First-principles data

| Formula | Space group | Theory | Remark | Magnetic moment [μB per formula unit] |
|---|---|---|---|---|
| Ag$_{2}$HfTe$_{3}$ | C2/m, no. 12 | r²SCAN+rVV10 | - | 0.00 |
| Ga$_{9}$Sb$_{2}$IO$_{20}$F$_{4}$ | C2/m, no. 12 | optB86b-vdW | - | 0.00 |
| Li$_{2}$Sc$_{3}$Zr$_{5}$N$_{9}$ | Pm, no. 6 | r2SCAN | - | 0.00 |
| TlBi | P2$_{1}$/m, no. 11 | r²SCAN+rVV10 | - | 0.00 |
| hexagonal Co2Ge | P63/mmc | r2SCAN | - | 0.00 |
| BaMn2Cr2F12 | P-4m2 | r2SCAN | - | 16.00 |
| ThSi2-type barium digermanide | - | r2SCAN | - | 0.00 |
| Sr$_{2}$FeTaO$_{6}$ | P4/mmm, no. 123 | HSE06 | other calculations of this phase find no net moment | 5.0 |